## HfZr3O8 (P1), O vacancy, site 1a at 0.34 0.36 0.4, in the growth that favours it most
r2SCAN with HSE06 band edges results
remark: further charges may be stable
defect formation energy of the +2 charge state for EF at the valence band edge: -6.38 eV
defect formation energy of the +1 charge state for EF at the valence band edge: -2.89 eV
defect formation energy of the 0 charge state for EF at the valence band edge: 1.13 eV
defect formation energy of the -1 charge state for EF at the valence band edge: 6.01 eV
defect formation energy of the -2 charge state for EF at the valence band edge: 10.96 eV

## 1:2 ordered perovskite Ba₃MgTa₂O₉, F_{O} defect, 6i site at (0.17, 0.83, 0.68), under the growth conditions most favorable for the defect
r2SCAN with HSE06 band edges results
remark: further charges may be stable
defect formation energy of the +1 charge state for EF at the valence band edge: -3.43 eV
defect formation energy of the 0 charge state for EF at the valence band edge: 0.93 eV

## 1T-ZrS₂, V_{Zr} defect, at the chemical potential limit most favorable to the defect
r2SCAN+rVV10 with HSE06 band edges results
defect formation energy of the +4 charge state for EF at the valence band edge: 4.46 eV
defect formation energy of the +3 charge state for EF at the valence band edge: 3.99 eV
defect formation energy of the +2 charge state for EF at the valence band edge: 3.66 eV
defect formation energy of the +1 charge state for EF at the valence band edge: 3.96 eV
defect formation energy of the 0 charge state for EF at the valence band edge: 3.47 eV
defect formation energy of the -1 charge state for EF at the valence band edge: 4.78 eV

## MgBeSn2As4 (I-4), Al on Mg's site, in the growth that favours it most
r2SCAN+rVV10 with HSE06 band edges results
defect formation energy of the +1 charge state for EF at the valence band edge: -0.63 eV
defect formation energy of the 0 charge state for EF at the valence band edge: 0.63 eV

## Ti3O3N2 (Cm), F on O's site, site 2a at 0.91 0 0.56, in equilibrium with the phases into which the crystal would decompose
r2SCAN with HSE06 band edges results
defect formation energy of the 0 charge state for EF at the valence band edge: 0.92 eV

## ordered GeSe₀.₅S₀.₅ (Pmc2₁, #26), Hᵢ defect, at the chemical potential limit most favorable to the defect
r2SCAN+rVV10 with HSE06 band edges results
remark: further charges may be stable
defect formation energy of the +1 charge state for EF at the valence band edge: 0.85 eV
defect formation energy of the -1 charge state for EF at the valence band edge: 2.38 eV

## topaz-type Al₂GeO₄F₂, Si_{Al} defect, at the chemical potential limit most favorable to the defect
r2SCAN with HSE06 band edges results
defect formation energy of the +1 charge state for EF at the valence band edge: -2.37 eV
defect formation energy of the -1 charge state for EF at the valence band edge: 9.03 eV

## Ba₂LaSbO₆ (R3̄, #148), K_{Ba} defect, at the chemical potential limit most favorable to the defect
r2SCAN with HSE06 band edges results
defect formation energy of the +1 charge state for EF at the valence band edge: 0.77 eV
defect formation energy of the 0 charge state for EF at the valence band edge: 1.15 eV
defect formation energy of the -1 charge state for EF at the valence band edge: 2.03 eV

## RbYO2 (R-3m), F on O's site, in the growth that favours it most
r2SCAN with HSE06 band edges results
defect formation energy of the +1 charge state for EF at the valence band edge: -2.61 eV
defect formation energy of the 0 charge state for EF at the valence band edge: 2.51 eV

## Hf₃GeO₈ (P4̄3m, #215), Hᵢ defect, at the chemical potential limit most favorable to the defect
r2SCAN with HSE06 band edges results
defect formation energy of the +1 charge state for EF at the valence band edge: -1.92 eV
defect formation energy of the -1 charge state for EF at the valence band edge: 6.53 eV

## Hg₂As₃Br (C2/c, #15), S_{Br} defect, at the chemical potential limit most favorable to the defect
r2SCAN+rVV10 with HSE06 band edges results
defect formation energy of the +1 charge state for EF at the valence band edge: 0.42 eV
defect formation energy of the -1 charge state for EF at the valence band edge: 1.61 eV

## HfS₂ (R3̄m, #166), F_{S} defect, 6c site (0, 0, 0.21), most favorable growth conditions for this defect
r2SCAN+rVV10 with HSE06 band edges results
defect formation energy of the +1 charge state for EF at the valence band edge: -0.71 eV
defect formation energy of the 0 charge state for EF at the valence band edge: 1.09 eV